Simulation summary

Within r2SCAN+rVV10 with HSE06 band edges, a Mg2GeO4(110) (Fd-3m)/Sr2Ta2O7(010) (Cmcm) heterostructure is found to have a band offset VBM(Mg2GeO4) − VBM(Sr2Ta2O7) of -0.469 eV and a band offset CBM(Mg2GeO4) − CBM(Sr2Ta2O7) of 0.423 eV.
Within r2SCAN+rVV10, (NO)(PF6) in P-1, No. 2 is found to have an enthalpy of formation of -2.14 eV atom⁻¹.
Within r2SCAN, Na2YAuI5Br in P1, No. 1 (remark: doubtful) is found to have a CBM effective mass of 1.23 m0.
Within r2SCAN, Ti3ReO in Cmcm, No. 63 is found to have a ρ of 8.40 g cm⁻³, a crystal binding energy relative to isolated atoms of 6.16 eV atom⁻¹ and a DOS(EF) of 0.936 per eV per atom.
Within r2SCAN with HSE06 band edges, Si_Ga in InGa2N3 in Cmc21, No. 36 (at the chemical potentials of the host's decomposition phases) (remark: further charges may be stable) is found to have a defect formation energy at the valence band maximum (q = +1) of -1.81 eV and a defect formation energy at the valence band maximum (q = 0) of 0.34 eV.
Eu in Im-3m, No. 229 was studied in vdW-DF3-opt2 (remark: in its own antiferromagnetic order), where its magnetic moment per atom equals 0.00 Bohr magnetons per atom.
Within r2SCAN+rVV10, SrZn2P2(0001) (P-3m1) on a BaAl2O4(0001) (P6322) substrate is found to have a work of interfacial separation of 1.00 J/m2, a shortest distance across the interface of 2.05 Å and an interface dipole Δ of 0.807 eV.
Within r2SCAN+U and HSE06, Co2V2O7 in P21/c is found to have an εs of 9.3.
Within r2SCAN, InAl8 in I4/mmm, No. 139 is found to have a bulk modulus of 83 GPa.
Within r2SCAN, Mg3RhAl3Si2 in P-62m, No. 189 is found to have an enthalpy of formation of -0.36 eV atom⁻¹.
Within r2SCAN, Cs2NaRhF6 in Fm-3m, No. 225 (+1.5% (001) biaxial strain) is found to have an εs of 6.5.
Within r2SCAN, Y2Cr3Ge in C2, No. 5 is found to have a bulk modulus of 71 GPa.